{"compound": "tetragonal GaFeMg", "space_group": "#107", "method": "PBEsol+DMFT", "remark": "not the ground state", "electronic specific heat coefficient [mJ/(mol K²)]": 20.856}